Calculated properties

According to r2SCAN+rVV10, Au<sub>2</sub>Ba<sub>4</sub>AsP (space group P2/m) (T = 300 K) has a lattice thermal conductivity within one 100 nm grain (a) of 0.98 W/(m K), a lattice thermal conductivity within one 100 nm grain (b) of 1.2 W/(m K) and a lattice thermal conductivity within one 100 nm grain (c) of 1.2 W/(m K).
According to r2SCAN+rVV10, the BeAl<sub>2</sub>O<sub>4</sub> (101)/MgAl<sub>2</sub>O<sub>4</sub> (111) interface has a work of separation of 3.43 J/m², a shortest distance across of 1.61 Å and an interface dipole of 2.72 eV.